First-principles data

Compound & Symmetry & Theory & ρ [g/cm3] & Mean nearest-neighbor separation [Å] & Average bond length from La to its 18 closest atoms [Å] \\
\hline
LaPd$_{3}$Au$_{2}$ & P6/mmm & r2SCAN & 12.11 & 2.812 & 3.419 \\